Computed values

## GaAg₂BTe₃Se (P1)
PET-OMAD-S+D3(BJ) (machine-learned potential) results
volume of the conventional unit cell (Z = 1): 195.3 Å³

## Ga₂InN₃ (Imm2)
PBEsol results
volume of the conventional unit cell: 154.2 Å³
number of atoms in the cell: 12

## InGa3PSb3 (P3m1)
PBEsol results
volume of the conventional unit cell: 222.3 Å³
number of formula units Z: 1

## C₁₆H₈F₆O₆S₂ (P-1)
HSE06+D3 results
volume of the conventional unit cell (Z = 1): 430.0 Å³

## Li2SrAs2 (C2/m)
HSEsol results
volume of the conventional unit cell: 210.7 Å³
number of formula units Z: 2

## Ni₅Hf (P6/mmm)
r2SCAN results
volume of the conventional unit cell (Z = 1): 74.10 Å³

## Pd₄Lu₅La₂Li (P4/mmm)
r2SCAN results
volume of the conventional unit cell (Z = 1): 286.6 Å³

## HfPtSi (F-43m)
AM05+SOC results
volume of the conventional unit cell: 218.5 Å³
number of formula units Z: 4

## SrSbNO₂ (Ima2)
r2SCAN results
volume of the conventional unit cell: 262.7 Å³
number of atoms in the cell: 20

## CaTlI3 (P21/m)
rVV10 results
volume of the conventional unit cell (10 atoms): 413.2 Å³
volume per atom: 41.32 Å³

## In5PAs4 (R-3m)
GFN1-xTB (tight binding) results
volume of the conventional unit cell (hexagonal axes): 583.9 Å³
number of formula units Z: 3

## TcTe₃O₈ (Ia-3)
r2SCAN results
volume of the conventional unit cell: 1375 Å³
number of atoms in the cell: 96

## Ag₂Te (silver telluride) (I4₁32)
r2SCAN+rVV10 results
volume of the conventional unit cell (Z = 16): 1118 Å³

## Ga₃InPt (P2₁/m)
r2SCAN results
volume of the conventional unit cell (Z = 2): 183.1 Å³

## Sn₃Pt₄NiSr₂ (P-4m2)
r2SCAN results
volume of the conventional unit cell: 220.0 Å³
number of formula units Z: 1

## Ag₂CuNi₄Co₅ (Cm)
EAM (force field) results
volume of the conventional unit cell: 296.3 Å³
number of formula units Z: 2
volume per atom: 12.34 Å³